Computed values

Compound; Symmetry; Method; Conventional cell volume [Å³]; Number of atoms in the cell
Mo3Ag; P2/m, monoclinic; PBEsol; 62.60; 4